First-principles data

Calculations on nickel rhodium silicide (NiRhSi) (Pnma) with r2SCAN yield a volume-normalized absorption cross section of a small nanosphere in water (400–700 nm) of 14 μm²/μm³ and a volume-normalized absorption cross section of a small nanosphere in water (700–1350 nm) of 5.5 μm²/μm³.
Calculations on La2Pd3AuSn2 intermetallic (P3m1) with r2SCAN yield a volume-normalized absorption cross section of a small nanosphere in water (400–700 nm) of 20 μm²/μm³ and a volume-normalized absorption cross section of a small nanosphere in water (700–1350 nm) of 9.8 μm²/μm³.
With r2SCAN, we obtain for hafnium titanium nitride (Hf2TiN2) (Pnma) a volume-normalized absorption cross section of a small nanosphere in water (400–700 nm) of 19 μm²/μm³ and a volume-normalized absorption cross section of a small nanosphere in water (700–1350 nm) of 5.1 μm²/μm³.
With r2SCAN, we obtain for Ca4TlPb3 intermetallic (P4/mmm) a volume-normalized absorption cross section of a small nanosphere in water (400–700 nm) of 37 μm²/μm³ and a volume-normalized absorption cross section of a small nanosphere in water (700–1350 nm) of 2.4 μm²/μm³.